Computed values

- monoclinic AsSc₂Te₃Y in P2₁/m: r2SCAN+rVV10 conventional cell volume 392.4 Å³, number of atoms in the cell 14
- Sc4Rh2Ga in R-3m: GGA-PBEsol conventional cell volume (hexagonal axes, Z = 3) 391.5 Å³, volume per atom 18.64 Å³
- ScCu2 in I4/mmm: LDA conventional cell volume (6 atoms) 82.77 Å³, volume per atom 13.79 Å³
- hexagonal CHf₅Zr₄ in P6₃/mmc: r²SCAN conventional cell volume 421.6 Å³, number of formula units Z 2
- LiFeO2 in Pbcn: r2SCAN+U conventional cell volume 137.8 Å³, number of atoms in the cell 16
- trigonal zinc tin nitride in P3m1: GGA-PBEsol conventional cell volume (4 atoms) 53.78 Å³, volume per atom 13.44 Å³
- orthorhombic Ga₅InSi₂Sr₄ in Imm2: HSE conventional cell volume 624.2 Å³, number of atoms in the cell 24
- monoclinic P₂Th in P2₁/m: r2SCAN+rVV10 conventional cell volume (Z = 4) 270.0 Å³
- monoclinic BaHfO₈Sb₂ in C2/m: GGA-PBEsol conventional cell volume (Z = 2) 403.8 Å³
- monoclinic ordered Sn₀.₅Ge₀.₅ in Cm: GGA-PBEsol conventional cell volume 457.6 Å³, number of atoms in the cell 16
- monoclinic NbPt in P2/m: SCAN+rVV10 conventional cell volume 94.30 Å³, number of atoms in the cell 6, volume per atom 15.72 Å³
- γ-zirconium monohydride in P4₂/mmc: r²SCAN conventional cell volume 52.44 Å³, number of formula units Z 2, volume per atom 13.11 Å³
- monoclinic O₁₂Ru₂Y₅ in C2/m: r²SCAN conventional cell volume 497.4 Å³, number of atoms in the cell 38
- tetragonal CoPd₆Sb in P4/mmm: r²SCAN conventional cell volume 121.7 Å³, number of atoms in the cell 8, volume per atom 15.22 Å³
- monoclinic N₂YZr in C2/m: PET-OMAD-S (machine-learned potential) conventional cell volume 102.5 Å³, number of atoms in the cell 8
- NaZr2BiTe2 in R-3m: PET-OMAD-S (machine-learned potential) conventional cell volume (hexagonal axes) 488.5 Å³, number of atoms in the cell 18
- trigonal AsB₃GaN₃ in P3m1: SevenNet-l3i5 (machine-learned potential) conventional cell volume (8 atoms) 74.19 Å³
- hexagonal MoTe₄V in P6̄m2: rev-vdW-DF2 conventional cell volume (Z = 1) 151.1 Å³, volume per atom 25.18 Å³
- hexagonal BeMn in P6₃mc: r²SCAN conventional cell volume 127.2 Å³, number of atoms in the cell 12
- SSe2 in P41212: GGA-PBEsol conventional cell volume 303.0 Å³, number of formula units Z 4
- tetragonal Pt₈Sn₅Th₁₀ in I4/mcm: r²SCAN conventional cell volume (92 atoms) 2322 Å³, volume per atom 25.24 Å³
- Ag4CuBr5 in R3m: r²SCAN conventional cell volume (hexagonal axes, Z = 3) 853.5 Å³
- rhombohedral Al₃Bi₂In₄P₅ in R3m: r²SCAN conventional cell volume (hexagonal axes, Z = 3) 903.5 Å³
- tetragonal CuIn₂PS₂ in I4̄m2: PET-OMat-S (machine-learned potential) conventional cell volume (Z = 2) 278.9 Å³
- hexagonal MoN₃Ta₂ in P6̄m2: PET-OMat-S (machine-learned potential) conventional cell volume (6 atoms) 64.17 Å³
- K2MgNp3O12 in C2/m: r²SCAN conventional cell volume (Z = 2) 629.6 Å³
- tetragonal AuTi₃ in P4/mmm: MACE-MPA-0 (machine-learned potential) conventional cell volume (4 atoms) 68.47 Å³
- hexagonal AgAuNa₂Te₂ in P6̄m2: LDA conventional cell volume 145.7 Å³, number of formula units Z 1
- cubic osmium diselenide in Pa3̄: PET-OMAD-S (machine-learned potential) conventional cell volume 209.0 Å³, number of formula units Z 4
- tetragonal HoIrSi₃ in I4mm: r²SCAN conventional cell volume 168.7 Å³, number of formula units Z 2
- monoclinic O₆Si₂Ti in C2: rigid-ion Morse (force field) conventional cell volume (18 atoms) 258.5 Å³
- rhombohedral C₉Ge₂Sn₃ in R3m: GGA-PBE conventional cell volume (hexagonal axes, 42 atoms) 511.4 Å³